DFT results

r2SCAN+rVV10 run on K2NbMo5S6 (Pm) finished: unit cell volume (14 atoms) = 292.7 Å³
RPBE run on MgCr2O4 (Cmcm) finished: unit cell volume (Z = 4) = 274.1 Å³
PBE+U run on MgNi4O6 (Cmcm) finished: volume of the unit cell = 418.0 Å³, number of atoms in the cell = 44, volume per atom = 9.500 Å³
PBEsol run on As3In5P2 (#8) finished: unit cell volume = 541.4 Å³, number of formula units Z = 2, volume per atom = 27.07 Å³
r2SCAN run on Cr2NiS4 (#12) finished: volume of the unit cell = 228.5 Å³, number of atoms in the cell = 14
PBEsol run on Mg3PbSe4 (I-42m) finished: volume of the unit cell (Z = 2) = 463.0 Å³, volume per atom = 28.94 Å³
HSE06 run on CaO5Sr4 (#12) finished: conventional cell volume = 329.2 Å³, number of atoms in the cell = 20
r2SCAN run on AgLi2Sn (#216) finished: unit cell volume = 280.3 Å³, number of formula units Z = 4, volume per atom = 17.52 Å³
PET-OMat-S (machine-learned potential) run on ScInN2 (R-3m) finished: cell volume (hexagonal axes, 12 atoms) = 147.4 Å³
SevenNet-0 (machine-learned potential) run on Mg5S4Te (I-4m2) finished: cell volume V = 501.0 Å³, number of formula units Z = 2
r2SCAN+rVV10 run on Y2ZrN2S2 (P21/m) finished: cell volume V (14 atoms) = 256.1 Å³, volume per atom = 18.29 Å³
PBE run on F6MnRb2V (#225) finished: unit cell volume (40 atoms) = 616.4 Å³
r2SCAN+rVV10 run on CdHg2MgTe4 (#121) finished: cell volume (16 atoms) = 549.9 Å³
r2SCAN0 run on vacancy-ordered double perovskite Br6Cs2Sn (#225) finished: unit cell volume = 1315 Å³, number of atoms in the cell = 36
r2SCAN+U run on CdCoF6Tl2 (#166) finished: unit-cell volume (hexagonal axes, 30 atoms) = 465.9 Å³
r2SCANh run on LiO2Tl (#141) finished: volume of the unit cell (16 atoms) = 188.8 Å³
r2SCAN run on Rh2O3(II)-type Ga2O3 finished: unit cell volume = 187.7 Å³, number of atoms in the cell = 20, volume per atom = 9.383 Å³
WC run on cubic Ag2O (#224) finished: unit-cell volume (6 atoms) = 105.9 Å³
SG4 run on AlGaRu2 (#123) finished: unit cell volume = 53.08 Å³, number of formula units Z = 1
BEEF-vdW run on AlCoIrZr (#216) finished: unit-cell volume (Z = 4) = 245.0 Å³
r2SCAN run on As2BeCa (#44) finished: cell volume (Z = 4) = 306.7 Å³
PBEsol run on V6GaGe (Pm-3) finished: volume of the unit cell = 105.8 Å³, number of formula units Z = 1, volume per atom = 13.23 Å³
rSCAN run on cubic perovskite AlO3Y finished: unit cell volume (5 atoms) = 49.60 Å³, volume per atom = 9.921 Å³
r2SCAN run on CuFPbSe (#129) finished: cell volume = 147.4 Å³, number of atoms in the cell = 8